Simulation summary

indium gallium zinc oxide (ZnInGaO₄) (R3m, rhombohedral), In-site Co (Co_In) by DFT-HSE06 (remark: further charges may be stable) => zero-phonon line for electron capture in charge state +1 2.35 eV, relaxation energy E_rel (electron capture, initial charge +1) 0.58 eV, mean phonon energy ħω for electron capture at q = +1 65 meV, lower bound to the Huang-Rhys S factor for electron capture at a centre in charge state +1 9.0, classical electron capture barrier for charge state +1 1.34 eV, PL peak position for radiative electron capture by the +1 charge state 1.77 eV
Sb2S3 (P-1), Al on Sb's site, site 2i at 0.42 0.7 0.66 by r²SCAN+rVV10 with HSE06 band edges (remark: further charges may be stable) => zero-phonon line (ZPL) for hole capture at q = -1 1.49 eV, reorganisation energy λ for hole capture by a centre of charge -1 0.75 eV, average phonon energy for hole capture in charge state -1 13 meV, HR factor S, lower limit (h⁺ capture, charge state -1) 57.8, classical hole capture barrier from the configuration coordinate diagram (initial charge -1) 0.18 eV, peak photon energy emitted if hole capture by the -1 charge state is radiative 0.74 eV
In₂Ra₂O₅ (Ima2, orthorhombic), O-site N (N_O), Wyckoff position 4b at (0.25, 0.65, 0.34) by r²SCAN with HSE06 band edges => zero-phonon line (ZPL) for hole capture at q = -1 1.67 eV, reorganisation energy λ for hole capture by a centre of charge -1 0.67 eV, average phonon energy for hole capture in charge state -1 46 meV, HR factor S, lower limit (h⁺ capture, charge state -1) 14.6, classical hole capture barrier from the configuration coordinate diagram (initial charge -1) 0.38 eV, peak photon energy emitted if hole capture by the -1 charge state is radiative 1.01 eV
NbO₅As (P4/n, tetragonal), O-site F (F_O), Wyckoff site 2c, atomic coordinates 0.25, 0.25, 0.73 by r²SCAN with HSE06 band edges (remark: further charges may be stable) => zero-phonon line (ZPL) for hole capture at q = 0 4.02 eV, reorganisation energy λ for hole capture by a centre of charge 0 0.69 eV, average phonon energy for hole capture in charge state 0 93 meV, HR factor S, lower limit (h⁺ capture, charge state 0) 7.4, classical hole capture barrier from the configuration coordinate diagram (initial charge 0) 4.01 eV, peak photon energy emitted if hole capture by the 0 charge state is radiative 3.33 eV
clinobarylite (Be₂BaSi₂O₇), antisite Si on the Be sublattice (Si_Be) by r²SCAN with HSE06 band edges (remark: further charges may be stable) => zero-phonon line (ZPL) for hole capture at q = 0 4.74 eV, reorganisation energy λ for hole capture by a centre of charge 0 2.98 eV, average phonon energy for hole capture in charge state 0 52 meV, HR factor S, lower limit (h⁺ capture, charge state 0) 56.8, classical hole capture barrier from the configuration coordinate diagram (initial charge 0) 0.26 eV, peak photon energy emitted if hole capture by the 0 charge state is radiative 1.77 eV
Li2Pt(IO3)6 (P3), Pt on Li's site, site 1b at 1/3 2/3 0.45 by r²SCAN with HSE06 band edges (remark: further charges may be stable) => zero-phonon line for electron capture in charge state +2 1.98 eV
SrBiO2Br (Cmcm), interstitial H by r²SCAN with HSE06 band edges => zero-phonon line (ZPL) for hole capture at q = -1 2.96 eV, reorganisation energy λ for hole capture by a centre of charge -1 1.58 eV, peak photon energy emitted if hole capture by the -1 charge state is radiative 1.38 eV, 300 K emission peak width (FWHM) for capture of a VBM hole by the -1 charge state 0.73 eV
MoDyO₄Cl (C2/m, monoclinic), antisite O on the Cl sublattice (O_Cl) by r²SCAN with HSE06 band edges => zero-phonon line (ZPL) for hole capture at q = -1 1.93 eV, classical hole capture barrier from the configuration coordinate diagram (initial charge -1) 0.07 eV
CaMg₃C₄O₁₂ (R32, rhombohedral), Mg-site Mn (Mn_Mg) by r²SCAN with HSE06 band edges => zero-phonon line for electron capture in charge state +1 4.94 eV, relaxation energy E_rel (electron capture, initial charge +1) 1.34 eV, mean phonon energy ħω for electron capture at q = +1 95 meV, classical electron capture barrier for charge state +1 2.42 eV, PL peak position for radiative electron capture by the +1 charge state 3.60 eV, free-to-bound emission linewidth at 300 K (electron capture in charge state +1) 0.86 eV
WSrBa₂O₆ (R3̄, rhombohedral), O-site F (F_O) by r²SCAN with HSE06 band edges (remark: further charges may be stable) => zero-phonon line (ZPL) for hole capture at q = 0 3.75 eV, reorganisation energy λ for hole capture by a centre of charge 0 1.06 eV, average phonon energy for hole capture in charge state 0 73 meV, classical hole capture barrier from the configuration coordinate diagram (initial charge 0) 1.71 eV, peak photon energy emitted if hole capture by the 0 charge state is radiative 2.69 eV, 300 K emission peak width (FWHM) for capture of a VBM hole by the 0 charge state 0.69 eV
Ba3(PO4)2 (R-3m), La on Ba's site, site 3a at 0 0 0 by r²SCAN with HSE06 band edges => zero-phonon line (ZPL) for hole capture at q = -3 5.63 eV, reorganisation energy λ for hole capture by a centre of charge -3 1.22 eV, average phonon energy for hole capture in charge state -3 57 meV, HR factor S, lower limit (h⁺ capture, charge state -3) 21.6, classical hole capture barrier from the configuration coordinate diagram (initial charge -3) 3.97 eV, peak photon energy emitted if hole capture by the -3 charge state is radiative 4.41 eV
GaYS₃ (Ama2, orthorhombic), Ga-site Ni (Ni_Ga) by r²SCAN+rVV10 with HSE06 band edges => zero-phonon line for electron capture in charge state 0 1.71 eV, relaxation energy E_rel (electron capture, initial charge 0) 0.52 eV, mean phonon energy ħω for electron capture at q = 0 35 meV, lower bound to the Huang-Rhys S factor for electron capture at a centre in charge state 0 14.9, classical electron capture barrier for charge state 0 0.69 eV, PL peak position for radiative electron capture by the 0 charge state 1.19 eV
MgLa₂GeO₆ (R3̄, rhombohedral), O-site N (N_O) by r²SCAN with HSE06 band edges => zero-phonon line for electron capture in charge state 0 3.94 eV, relaxation energy E_rel (electron capture, initial charge 0) 0.97 eV, mean phonon energy ħω for electron capture at q = 0 55 meV, lower bound to the Huang-Rhys S factor for electron capture at a centre in charge state 0 17.5, classical electron capture barrier for charge state 0 2.29 eV, PL peak position for radiative electron capture by the 0 charge state 2.97 eV
BaP₈ (P1̄, triclinic), P-site O (O_P), lattice site 2i, frac. coords [0.1, 0.38, 0.67] by r²SCAN with HSE06 band edges => zero-phonon line (ZPL) for hole capture at q = 0 0.87 eV, reorganisation energy λ for hole capture by a centre of charge 0 0.75 eV, average phonon energy for hole capture in charge state 0 8 meV, HR factor S, lower limit (h⁺ capture, charge state 0) 89.5, classical hole capture barrier from the configuration coordinate diagram (initial charge 0) 0.00 eV
tantalum(V) nitride (Ta₃N₅) (Cmcm, orthorhombic), Ta-site Mo (Mo_Ta), 8f (0, 0.13, 0.56) by DFT-HSE06 => zero-phonon line (ZPL) for hole capture at q = 0 1.69 eV, reorganisation energy λ for hole capture by a centre of charge 0 0.62 eV, average phonon energy for hole capture in charge state 0 68 meV, HR factor S, lower limit (h⁺ capture, charge state 0) 9.2, classical hole capture barrier from the configuration coordinate diagram (initial charge 0) 0.46 eV, peak photon energy emitted if hole capture by the 0 charge state is radiative 1.07 eV
WCaSr₂O₆ (P2₁/c, monoclinic), Sr-site La (La_Sr) by r²SCAN with HSE06 band edges (remark: further charges may be stable) => zero-phonon line (ZPL) for hole capture at q = 0 3.87 eV, reorganisation energy λ for hole capture by a centre of charge 0 0.92 eV, average phonon energy for hole capture in charge state 0 77 meV, HR factor S, lower limit (h⁺ capture, charge state 0) 11.9, classical hole capture barrier from the configuration coordinate diagram (initial charge 0) 2.35 eV, peak photon energy emitted if hole capture by the 0 charge state is radiative 2.94 eV
ordered Ga₀.₈₇₅Al₀.₁₂₅P (F4̄3m, cubic), P-site O (O_P), 16e Wyckoff site, (x, y, z) = (0.38, 0.38, 0.38) by r²SCAN with HSE06 band edges => zero-phonon line (ZPL) for hole capture at q = 0 1.17 eV, reorganisation energy λ for hole capture by a centre of charge 0 0.22 eV, average phonon energy for hole capture in charge state 0 42 meV, classical hole capture barrier from the configuration coordinate diagram (initial charge 0) 1.01 eV, peak photon energy emitted if hole capture by the 0 charge state is radiative 0.94 eV, 300 K emission peak width (FWHM) for capture of a VBM hole by the 0 charge state 0.28 eV
fergusonite lutetium niobate (C2/c, monoclinic), Lu self-interstitial (Luᵢ) by r²SCAN with HSE06 band edges => zero-phonon line (ZPL) for hole capture at q = +2 3.42 eV, reorganisation energy λ for hole capture by a centre of charge +2 0.50 eV, average phonon energy for hole capture in charge state +2 68 meV, HR factor S, lower limit (h⁺ capture, charge state +2) 7.3, classical hole capture barrier from the configuration coordinate diagram (initial charge +2) 4.29 eV, peak photon energy emitted if hole capture by the +2 charge state is radiative 2.92 eV
R-niobium pentoxide, O-site C (C_O), at (0, 0, 0), Wyckoff 2a by DD-RSH-CAM => zero-phonon line (ZPL) for hole capture at q = +3 3.49 eV, reorganisation energy λ for hole capture by a centre of charge +3 1.04 eV, average phonon energy for hole capture in charge state +3 104 meV, HR factor S, lower limit (h⁺ capture, charge state +3) 10.0, classical hole capture barrier from the configuration coordinate diagram (initial charge +3) 1.44 eV, peak photon energy emitted if hole capture by the +3 charge state is radiative 2.45 eV
Hg3CdS4 (Pmn21), S on Hg's site, site 4b at 0.25 0.33 0.5 by r²SCAN+rVV10 with HSE06 band edges (remark: further charges may be stable) => zero-phonon line (ZPL) for hole capture at q = 0 0.56 eV, reorganisation energy λ for hole capture by a centre of charge 0 0.40 eV, average phonon energy for hole capture in charge state 0 17 meV, classical hole capture barrier from the configuration coordinate diagram (initial charge 0) 0.02 eV
Ca2SiSe4 (Pnma), Si vacancy by r²SCAN+rVV10 with HSE06 band edges (remark: further charges may be stable) => zero-phonon line for electron capture in charge state +1 2.27 eV, relaxation energy E_rel (electron capture, initial charge +1) 0.73 eV, PL peak position for radiative electron capture by the +1 charge state 1.54 eV, free-to-bound emission linewidth at 300 K (electron capture in charge state +1) 0.47 eV
ScYSe₃ (C2/m, monoclinic), vacancy on the Sc sublattice (V_Sc), Wyckoff position 2d (0, 0.5, 0.5) by r²SCAN+rVV10 with HSE06 band edges (remark: further charges may be stable) => zero-phonon line for electron capture in charge state +1 1.01 eV, relaxation energy E_rel (electron capture, initial charge +1) 0.70 eV, mean phonon energy ħω for electron capture at q = +1 19 meV, lower bound to the Huang-Rhys S factor for electron capture at a centre in charge state +1 37.5, classical electron capture barrier for charge state +1 0.03 eV
Mg₃Ba₂F₁₀ (C2/m, monoclinic), F-site O (O_F), lattice site 4i, frac. coords [0.37, 0, 0.26] by r²SCAN with HSE06 band edges => zero-phonon line for electron capture in charge state 0 5.10 eV, relaxation energy E_rel (electron capture, initial charge 0) 1.82 eV, mean phonon energy ħω for electron capture at q = 0 43 meV, lower bound to the Huang-Rhys S factor for electron capture at a centre in charge state 0 41.8, PL peak position for radiative electron capture by the 0 charge state 3.28 eV
double perovskite UMgSr₂O₆, O-site N (N_O), 4e Wyckoff site, (x, y, z) = (0.18, 0.21, 0.46) by r²SCAN with HSE06 band edges (remark: further charges may be stable) => zero-phonon line for electron capture in charge state 0 2.11 eV, relaxation energy E_rel (electron capture, initial charge 0) 0.68 eV, mean phonon energy ħω for electron capture at q = 0 70 meV, lower bound to the Huang-Rhys S factor for electron capture at a centre in charge state 0 9.7, classical electron capture barrier for charge state 0 0.76 eV, PL peak position for radiative electron capture by the 0 charge state 1.44 eV
MgCd3S4 (P-43m), S vacancy by r²SCAN+rVV10 with HSE06 band edges => zero-phonon line (ZPL) for hole capture at q = +1 1.75 eV, average phonon energy for hole capture in charge state +1 13 meV, classical hole capture barrier from the configuration coordinate diagram (initial charge +1) 0.07 eV
GaAl3As4 (P-43m), As vacancy by r²SCAN with HSE06 band edges (remark: further charges may be stable) => zero-phonon line (ZPL) for hole capture at q = -1 1.00 eV, reorganisation energy λ for hole capture by a centre of charge -1 0.41 eV, average phonon energy for hole capture in charge state -1 22 meV, HR factor S, lower limit (h⁺ capture, charge state -1) 18.4, classical hole capture barrier from the configuration coordinate diagram (initial charge -1) 0.21 eV, peak photon energy emitted if hole capture by the -1 charge state is radiative 0.59 eV
cation-ordered rock-salt lithium orthoniobate, O-site Cl (Cl_O), at (x, y, z) = (0.12, 0.12, 0.64), Wyckoff 24g by DFT-HSE06 => zero-phonon line (ZPL) for hole capture at q = 0 4.38 eV, reorganisation energy λ for hole capture by a centre of charge 0 1.17 eV, average phonon energy for hole capture in charge state 0 75 meV, HR factor S, lower limit (h⁺ capture, charge state 0) 15.6, classical hole capture barrier from the configuration coordinate diagram (initial charge 0) 2.19 eV, peak photon energy emitted if hole capture by the 0 charge state is radiative 3.21 eV
monoclinic AlGaO₃ (C2/m, monoclinic), vacancy on the O sublattice (V_O), lattice site 4i, frac. coords [0.5, 0, 0.24] by r²SCAN with HSE06 band edges (remark: further charges may be stable) => zero-phonon line for electron capture in charge state +2 3.12 eV, relaxation energy E_rel (electron capture, initial charge +2) 2.77 eV, mean phonon energy ħω for electron capture at q = +2 20 meV, lower bound to the Huang-Rhys S factor for electron capture at a centre in charge state +2 141.2, classical electron capture barrier for charge state +2 0.01 eV
Tb₂BaS₄ (Pnma, orthorhombic), antisite Ba on the Tb sublattice (Ba_Tb), Wyckoff site 4c, atomic coordinates 0.07, 0.25, 0.39 by r²SCAN+rVV10 with HSE06 band edges (remark: further charges may be stable) => zero-phonon line for electron capture in charge state 0 2.04 eV, relaxation energy E_rel (electron capture, initial charge 0) 0.64 eV, mean phonon energy ħω for electron capture at q = 0 28 meV, lower bound to the Huang-Rhys S factor for electron capture at a centre in charge state 0 22.5, classical electron capture barrier for charge state 0 0.78 eV, PL peak position for radiative electron capture by the 0 charge state 1.41 eV
wurtzite aluminum antimonide, Sb-site O (O_Sb) by r²SCAN+rVV10 with HSE06 band edges (remark: further charges may be stable) => zero-phonon line for electron capture in charge state +1 1.05 eV, relaxation energy E_rel (electron capture, initial charge +1) 0.29 eV, mean phonon energy ħω for electron capture at q = +1 18 meV, lower bound to the Huang-Rhys S factor for electron capture at a centre in charge state +1 15.5, classical electron capture barrier for charge state +1 0.50 eV, PL peak position for radiative electron capture by the +1 charge state 0.76 eV
2H-molybdenum diselenide, vacancy on the Mo sublattice (V_Mo) by r²SCAN+rVV10 with HSE06 band edges => zero-phonon line for electron capture in charge state 0 0.94 eV, relaxation energy E_rel (electron capture, initial charge 0) 0.13 eV, mean phonon energy ħω for electron capture at q = 0 18 meV, lower bound to the Huang-Rhys S factor for electron capture at a centre in charge state 0 7.4, classical electron capture barrier for charge state 0 1.24 eV, PL peak position for radiative electron capture by the 0 charge state 0.81 eV
calcium zinc oxysulfide (CaZnOS) (P6₃mc, hexagonal), Zn-site vanadium by r²SCAN with HSE06 band edges (remark: further charges may be stable) => zero-phonon line (ZPL) for hole capture at q = 0 2.64 eV